Computed values

1. BaYCo₄P₄ (space group P4/mmm), neutral Y vacancy, 40-atom host supercell, chemical potentials taken from the elemental phases: SOGGA11 (remark: doubtful: it includes the strain energy of another functional's geometry) formation energy E_f 3.62 eV